Formula & Symmetry & Case & Theory & Result \\
\hline
cubic Sr2CoTaO6 & Fm-3m & for T = 300 K & r2SCAN+U & Λ_median of heat-carrying phonons 7.3 nm; median v_g of heat-carrying phonons 3.5 km/s; median τ_ph (heat carriers) 2.1 ps \\
Fm-3m LaH2(110) on Pm-3m UO3(110) & - & - & r2SCAN+rVV10 & shortest nearest-neighbor distance across the interface 2.15 angstrom; dipole-induced potential shift at the interface -3.55 eV \\